We ran DFT-r2SCAN on B2 GaRu and found that its unit cell volume is 26.96 Å³ and its number of formula units Z is 1.
When CdHg2 [P6/mmm] is calculated with LAK, the unit cell volume (Z = 1) is 111.8 Å³ and the volume per atom is 37.28 Å³.
When tetragonal SnTaBa₂O₆ [P4/mmm, no. 123] is calculated with DFT-PBE, the unit cell volume (10 atoms) is 151.3 Å³.
We ran DFT-PBE on CuZnS2 [P3m1] and found that its unit cell volume is 151.4 Å³, its number of atoms in the cell is 8 and its volume per atom is 18.93 Å³.
When 3C-germanium carbide is calculated with DFT-r2SCAN, the unit cell volume is 95.28 Å³, the number of atoms in the cell is 8 and the volume per atom is 11.91 Å³.
When Ga₃In₂Y₃O₁₂ garnet is calculated with DFT-HSE06, the unit cell volume is 1989 Å³ and the number of atoms in the cell is 160.
We ran r²SCAN+D3(BJ) on tetragonal AuCs₂Cl [P4/mmm, no. 123] and found that its unit cell volume is 145.0 Å³ and its number of formula units Z is 1.
We ran DFT-r2SCAN on triclinic V₄NiCu₃O₁₄ [P1, no. 1] and found that its unit cell volume is 290.5 Å³, its number of atoms in the cell is 22 and its volume per atom is 13.20 Å³.
When orthorhombic MoVTi₂N₂ [Imm2, no. 44] is calculated with DFT-r2SCAN, the unit cell volume (Z = 2) is 142.6 Å³.
When tetragonal LiRbTe [P4/nmm, no. 129] is calculated with DFT-PBEsol, the unit cell volume (Z = 2) is 187.8 Å³.
When rhombohedral GaSiSbN₄ [R3, no. 146] is calculated with DFT-r2SCAN, the unit cell volume (hexagonal axes, 21 atoms) is 356.9 Å³.
When Co6AlGaSi4 [P6/mmm] is calculated with DFT-PBEsol, the unit cell volume is 150.6 Å³ and the number of formula units Z is 1.
We ran DFT-HSE06 on monoclinic Sn₄Ge₆SiC [Cm, no. 8] and found that its unit cell volume is 573.8 Å³, its number of formula units Z is 2 and its volume per atom is 23.91 Å³.
We ran DFT-r2SCAN on triclinic V₇BiSr₈Rb₈O₃₂ [P1, no. 1] and found that its unit cell volume (56 atoms) is 912.8 Å³.
When tetragonal BiTi₂Zr₂Sb [I4mm, no. 107] is calculated with DFT-r2SCAN, the unit cell volume is 255.2 Å³ and the number of formula units Z is 2.
We ran optB86b-vdW on rhombohedral Pa₃NaO₈ [R-3m, no. 166] and found that its unit cell volume (hexagonal axes) is 496.1 Å³, its number of formula units Z is 3 and its volume per atom is 13.78 Å³.